Simulation summary

PBEsol+DMFT predicts that MoCo3 in P-6m2 has a γ of 35.700 mJ/(mol K²).
PBEsol+DMFT gives hexagonal Nb1 O2 in P-6m2 a γ of 15.423 mJ/(mol K²).
PBEsol+DMFT predicts that cubic Al1 Co1 Hf1 Ru1 in F-43m has a γ of 0.660 mJ/(mol K²).
PBEsol+DMFT predicts that a (100) slab of tetragonal Bi4 Ni1 in P4/nbm (9.7 Å film) has a γ of 5.760 mJ/(mol K²).
PBEsol+DMFT gives the (110) surface of Co2Pt2Cu in Imm2 (4.3 Å film) a γ of 149.15 mJ/(mol K²).
PBEsol+DMFT gives rhombohedral Rh3 Ta1 in R-3m a γ of 5.296 mJ/(mol K²).
PBEsol+DMFT predicts that Au2Nb3 in I4/mmm (at 3 GPa) has a γ of 14.635 mJ/(mol K²).
PBEsol+DMFT gives trigonal Fe2 In3 in P-3m1 (+1% biaxial strain in the (0001) plane) a γ of 140.80 mJ/(mol K²).
PBEsol+DMFT predicts that rhombohedral Ni4 W1 in R-3m has a γ of 51.85 mJ/(mol K²).
PBEsol+DMFT predicts that monoclinic C1 N1 Nb1 Ti1 in P2<sub>1</sub>/m has a γ of 3.348 mJ/(mol K²).
PBEsol+DMFT predicts that V2WMoS8 in Imm2 has a γ of 23.74 mJ/(mol K²).
PBEsol+DMFT predicts that orthorhombic Co1 Pt3 in Pmmm has a γ of 58.72 mJ/(mol K²).
PBEsol+DMFT gives hexagonal Cr2 Mo1 N4 V1 in P-6m2 a γ of 15.264 mJ/(mol K²).
PBEsol+DMFT gives tetragonal Ag3 Mg2 Nb1 in P4/mmm (on the lattice of Mg2NbPd3) a γ of 7.098 mJ/(mol K²).
PBEsol+DMFT predicts that tetragonal Cr1 Cu2 Fe5 in I4/mmm has a γ of 185.28 mJ/(mol K²).
PBEsol+DMFT gives monoclinic ordered VSe<sub>0.75</sub>S<sub>1.25</sub> in Cm a γ of 9.690 mJ/(mol K²).
PBEsol+DMFT predicts that zinc-blende FeN in F-43m has a γ of 4.736 mJ/(mol K²).
PBEsol+DMFT gives D022 NbGa<sub>3</sub> (+1.6% uniaxial strain along [001]) a γ of 1.908 mJ/(mol K²).
PBEsol+DMFT predicts that tetragonal Ga1 Sb1 Ti1 in P4/nmm has a γ of 8.151 mJ/(mol K²).
PBEsol+DMFT predicts that CsCl-type RuSi (+3.38% shear strain between [110] and [001]) has a γ of 0.480 mJ/(mol K²).
PBEsol+DMFT gives a (001) slab of tetragonal Ir2 Ni1 in I4/mmm (5.4 Å film) a γ of 10.941 mJ/(mol K²).
PBEsol+DMFT predicts that tetragonal Ga1 Mn2 Ta1 in P4/mmm (+3.6% biaxial strain in the (001) plane) has a γ of 38.232 mJ/(mol K²).
PBEsol+DMFT predicts that VGe2 in I4/mmm has a γ of 3.654 mJ/(mol K²).
PBEsol+DMFT gives a sheet of MoVSe4 in Pm (1 layer) a γ of 11.748 mJ/(mol K²).